{"formula": "Li2InGaSe4", "sg": "I-4, tetragonal", "xc": "DFT-r2SCAN", "unit-cell volume [Å³]": 397.1, "number of formula units Z": 2}